r2SCAN meta-GGA gives rhombohedral ScPd2Zn9 (R-3m) an absorptive part of the interband relative permittivity at 0.5 eV of 64, an absorptive part of the interband relative permittivity at 0.75 eV of 75, an absorptive part of the interband relative permittivity at 1 eV of 56, an absorptive part of the interband relative permittivity at 1.25 eV of 41, an absorptive part of the interband relative permittivity at 1.5 eV of 28 and an absorptive part of the interband relative permittivity at 2 eV of 21.

r2SCAN meta-GGA gives hexagonal BaMo3Se3 (P6_3/m) an absorptive part of the interband relative permittivity at 3 eV of 14 and an absorptive part of the interband relative permittivity at 5 eV of 12.

r2SCAN meta-GGA predicts that rhombohedral Hf3NbAl8 (R3m) has an absorptive part of the interband relative permittivity at 3 eV of 18 and an absorptive part of the interband relative permittivity at 5 eV of 12.

r2SCAN meta-GGA predicts that hexagonal LiTb5Sn3 (P6_3/mcm) has an absorptive part of the interband relative permittivity at 3 eV of 11 and an absorptive part of the interband relative permittivity at 5 eV of 9.3.

r2SCAN meta-GGA predicts that monoclinic La3NiIr (C2/m) has an absorptive part of the interband relative permittivity at 0.5 eV of 63, an absorptive part of the interband relative permittivity at 0.75 eV of 46, an absorptive part of the interband relative permittivity at 1 eV of 32, an absorptive part of the interband relative permittivity at 1.25 eV of 26, an absorptive part of the interband relative permittivity at 1.5 eV of 22 and an absorptive part of the interband relative permittivity at 2 eV of 17.

r2SCAN meta-GGA gives monoclinic HfTa8Nb2 (C2/m) an absorptive part of the interband relative permittivity at 3 eV of 15 and an absorptive part of the interband relative permittivity at 5 eV of 18.

r2SCAN meta-GGA predicts that orthorhombic Y2NiRhAl (Imm2) has an absorptive part of the interband relative permittivity at 3 eV of 13 and an absorptive part of the interband relative permittivity at 5 eV of 5.9.

r2SCAN meta-GGA predicts that tetragonal YRuIrGe2 (I-4m2) has an absorptive part of the interband relative permittivity at 0.5 eV of 12, an absorptive part of the interband relative permittivity at 0.75 eV of 25, an absorptive part of the interband relative permittivity at 1 eV of 19, an absorptive part of the interband relative permittivity at 1.25 eV of 11, an absorptive part of the interband relative permittivity at 1.5 eV of 11 and an absorptive part of the interband relative permittivity at 2 eV of 15.

r2SCAN meta-GGA predicts that Sr2AgSn3 (Cm) has an absorptive part of the interband relative permittivity at 0.5 eV of 35, an absorptive part of the interband relative permittivity at 0.75 eV of 27, an absorptive part of the interband relative permittivity at 1 eV of 30, an absorptive part of the interband relative permittivity at 1.25 eV of 26, an absorptive part of the interband relative permittivity at 1.5 eV of 23 and an absorptive part of the interband relative permittivity at 2 eV of 20.

r2SCAN meta-GGA predicts that monoclinic Zr6C2NS3 (C2/m) has an absorptive part of the interband relative permittivity at 3 eV of 11 and an absorptive part of the interband relative permittivity at 5 eV of 8.1.

r2SCAN meta-GGA gives hexagonal Ti4GaC2P (P-6m2) an absorptive part of the interband relative permittivity at 3 eV of 14 and an absorptive part of the interband relative permittivity at 5 eV of 12.

r2SCAN meta-GGA gives hexagonal MnNi3 (P6_3/mmc) an absorptive part of the interband relative permittivity at 0.5 eV of 29, an absorptive part of the interband relative permittivity at 0.75 eV of 27, an absorptive part of the interband relative permittivity at 1 eV of 32, an absorptive part of the interband relative permittivity at 1.25 eV of 36, an absorptive part of the interband relative permittivity at 1.5 eV of 28 and an absorptive part of the interband relative permittivity at 2 eV of 24.